r2SCAN+rVV10 gives triclinic EuGeS3 in P-1, #2 a gap slope with pressure of -40.5 meV/GPa, a theoretical gap slope with log volume of 1.34 eV, a theoretical least direct gap slope with log volume of 1.17 eV, a log moment slope with log volume of 0.01 and a hydrostatic bulk modulus of 33.1 GPa.